Formula	Space group	Method	Remark	Result
MnO$_6$SnSr$_2$	P4/mmm	PBEsol	not the ground state	conventional cell volume 122.0 Å³; number of formula units Z 1; volume per atom 12.20 Å³
Cr$_7$Ta$_6$	R$\bar{3}$m	MACE-MPA-0 (machine-learned potential)	-	cell volume V (hexagonal axes) 577.5 Å³; number of atoms in the cell 39
Al$_4$Co$_3$Pt	P4/mmm	PET-OMat-S (machine-learned potential)	-	unit cell volume (8 atoms) 99.09 Å³
Rb2NaBiF6	Fm-3m	r2SCAN+rVV10	-	unit-cell volume 709.2 Å³; number of formula units Z 4
BNZr$_2$	R$\bar{3}$m	r²SCAN	-	conventional cell volume (hexagonal axes, Z = 6) 311.8 Å³
CaMn3Zr4O12	Im-3	PBE+U	-	conventional cell volume (Z = 2) 506.4 Å³
Ir$_7$Ta	P$\bar{6}$m2	r²SCAN	-	volume of the conventional unit cell 116.4 Å³; number of atoms in the cell 8
AgAlTe$_3$Zn	P1	HSE06	-	unit cell volume 181.6 Å³; number of formula units Z 1
AgAl(CO$_3$)(OH)$_2$	Imma	r2SCAN+rVV10	-	cell volume 395.2 Å³; number of atoms in the cell 40
Pt7Ge	Fm-3m	r²SCAN	-	unit cell volume 488.6 Å³; number of formula units Z 4
strontium closo-dodecaborate (SrB$_{12}$H$_{12}$)	P31c	r²SCAN	-	unit-cell volume (50 atoms) 490.5 Å³; volume per atom 9.810 Å³
ordered Mg$_{0.5}$Cd$_{0.5}$S	I$\bar{4}$2d	AM05	-	unit cell volume 386.7 Å³; number of atoms in the cell 16
F$_2$K$_2$O$_2$	P2$_1$/c	r²SCAN	-	cell volume (12 atoms) 230.4 Å³
AlGaInP$_3$	P3m1	revTPSS	-	conventional cell volume (6 atoms) 133.1 Å³
BaHg	Pm$\bar{3}$m	r²SCAN	-	unit cell volume (Z = 1) 72.24 Å³; volume per atom 36.12 Å³
CoGeSc	Pnma	r²SCAN	-	volume of the unit cell (Z = 4) 184.8 Å³
Li2FeAlO4	Pmn21	PET-OMat-S (machine-learned potential)	-	volume of the unit cell 173.1 Å³; number of atoms in the cell 16
B$_2$Cu$_3$Fe$_2$Pd$_5$	F$\bar{4}$3m	PBE	-	cell volume V 1204 Å³; number of formula units Z 8; volume per atom 12.54 Å³
BaLaSi$_2$Zn$_2$	P$\bar{3}$m1	r²SCAN	-	unit cell volume (Z = 1) 147.7 Å³
wolframite-type indium orthotantalate	-	PBE	-	conventional cell volume (12 atoms) 149.7 Å³
NdPRh$_3$	P4mm	r²SCAN	-	unit cell volume (5 atoms) 85.05 Å³
rock-salt yttrium monosulphide	-	PET-OMAD-S (machine-learned potential)	-	volume of the conventional unit cell 162.6 Å³; number of atoms in the cell 8
BNiSi$_2$Ti$_5$	Amm2	PBEsol	-	cell volume 242.6 Å³; number of atoms in the cell 18
lutetium scandium oxide (LuScO$_3$)	Ibca	HSE06	-	cell volume V (Z = 16) 1034 Å³